DFT results

| Formula | Space group | Method | Remark | Net moment [μB/formula unit] |
|---|---|---|---|---|
| CoTi5Zn4 | P4/mmm | DFT (r2SCAN) | - | 1.52 |
| MgV2P2O10 | C2/m | LDA+U | other calculations of this phase find no net moment | 2.00 |